Calculated properties

| crystal | method | electron barrier from the lower sheet into the upper [eV] |
|---|---|---|
| 2D heterostructure ZrS₃/WS₂ | r²SCAN+rVV10 with HSE06 band edges | -0.764 |
| 2D heterostructure PbO/SbI₃ | r²SCAN+rVV10 with HSE06 band edges | 2.12 |
| 2D heterostructure GeI₂/PtTe₂ | r²SCAN+rVV10 with HSE06 band edges | 0.294 |
| MgAl2S4 on ZrNI | r²SCAN+rVV10 with HSE06 band edges | 1.28 |
| 2D heterostructure InSe/PtTeSe | r²SCAN+rVV10 with HSE06 band edges | 0.407 |
| SbI3 on HfS2 | r²SCAN+rVV10 with HSE06 band edges | 0.822 |
| 2D heterostructure ZrS₃/InSe | r²SCAN+rVV10 with HSE06 band edges | -0.508 |
| 2D heterostructure WSeTe/PtSSe | r²SCAN+rVV10 with HSE06 band edges | 0.623 |
| MoSSe on PdS2 | r²SCAN+rVV10 with HSE06 band edges | 0.337 |
| 2D heterostructure PtTeSe/HfSeS | r²SCAN+rVV10 with HSE06 band edges | 0.193 |